Calculations on tetragonal WZnAl2 [I4/mmm, #139] (start: PBEsol) with G₀W₀@PBEsol yield a lifetime of electrons at 2 eV by G0W0 from PBEsol of 15.07 fs, an inelastic mean free path of electrons at 2 eV by G0W0 from PBEsol of 6.9 nm, a lifetime of holes at 2 eV by G0W0 from PBEsol of 12.0 fs, an inelastic mean free path of holes at 2 eV by G0W0 from PBEsol of 4.4 nm and an inelastic mean free path of electrons at 5 eV by G0W0 from PBEsol of 1.8 nm.